Computed values

crystal  space group  functional  remark  net magnetic moment [μB/formula unit]
Mn2RhGe2  Pmma  r2SCAN  the magnetic order is undecided  0.00
orthorhombic K₂Fe₃CuAs₄  No. 72  r2SCAN+rVV10  -  3.0